{"formula": "Rb2WSe4", "sg": "Pnma", "xc": "r²SCAN+rVV10", "electric field gradient Vzz at W [×10²¹ V/m²]": 3.21, "asymmetry parameter of the electric field gradient at W": 0.40}